Calculated properties

Q: What does PET-OMat-S (machine-learned potential) give for NbSrB₄ in P6/mmm?
A: The unit-cell volume is 67.52 Å³ and the number of atoms in the cell is 6.

Task: estimate the r²SCAN result for Al₃MgGeN₅ in C222₁.
Answer: unit-cell volume (40 atoms) 436.0 Å³

Task: estimate the r²SCAN+U result for CuTeF₆ in P1̄.
Answer: unit-cell volume (8 atoms) 113.4 Å³

Q: What does r²SCAN give for RhCe₂ in R3̄m?
A: The unit-cell volume (hexagonal axes, Z = 3) is 212.2 Å³.

Task: estimate the vdW-DF3-opt2 result for Mn₂BaP₂ in I4/mmm.
Answer: unit-cell volume 180.8 Å³ and number of atoms in the cell 10

Task: estimate the HSE result for SnCaN₂ in I4̄2d.
Answer: unit-cell volume 253.4 Å³, number of formula units Z 4 and volume per atom 15.84 Å³

Task: estimate the GGA-PBEsol result for strontium metaniobate (SrNb₂O₆) in P4/mmm.
Answer: unit-cell volume (Z = 1) 122.5 Å³ and volume per atom 13.61 Å³

Q: What does GGA-PBEsol give for Y3Rh2ZnIn3 in P-62m?
A: The unit-cell volume (Z = 1) is 186.8 Å³.

Q: What does r²SCAN give for Y2AuO2 in I4/mmm?
A: The unit-cell volume (Z = 2) is 177.8 Å³.

Task: estimate the r²SCAN result for Al₃Ni₄Ge in R3.
Answer: unit-cell volume (hexagonal axes, 24 atoms) 289.4 Å³

Task: estimate the GGA-PBEsol result for zinc-blende ZnS in F-43m.
Answer: unit-cell volume (8 atoms) 153.5 Å³

Task: estimate the r²SCAN+rVV10 result for NaGeSbTe3 in P3m1.
Answer: unit-cell volume (6 atoms) 177.7 Å³